Simulation summary

Ni2PtCu (space group I4/mmm) by r2SCAN -> modulus of the Ni atomic spin moment with SO coupling 0.75 μ_B, modulus of the Pt atomic spin moment with SO coupling 0.29 μ_B, net spin moment μS from a spin-orbit calculation 1.67 μB per formula unit
La2Np2O7 (space group Fd-3m, No. 227) by r2SCAN -> modulus of the Np atomic spin moment with SO coupling 2.46 μ_B, net spin moment μS from a spin-orbit calculation 5.71 μB per formula unit
Sc4CoNi2Au (space group R-3m, No. 166) by r2SCAN -> modulus of the Co atomic spin moment with SO coupling 1.42 μ_B, modulus of the Ni atomic spin moment with SO coupling 0.47 μ_B
Fe3Ir13 (space group Amm2, No. 38) by r2SCAN -> modulus of the Fe atomic spin moment with SO coupling 3.18 μ_B
NiFeTe3 (space group P-6c2, No. 188) by r2SCAN -> modulus of the Fe atomic spin moment with SO coupling 2.93 μ_B
Fe3Pd6Pt (space group P2_1/m, No. 11) by r2SCAN -> modulus of the Fe atomic spin moment with SO coupling 3.48 μ_B, modulus of the Pt atomic spin moment with SO coupling 0.26 μ_B, net spin moment μS from a spin-orbit calculation 12.19 μB per formula unit
Li4FeW2SbO12 (space group P1, No. 1) by r2SCAN+U -> modulus of the Fe atomic spin moment with SO coupling 3.95 μ_B
CaTi2Sb2O (space group P4/mmm, No. 123) by r2SCAN -> modulus of the Ti atomic spin moment with SO coupling 0.45 μ_B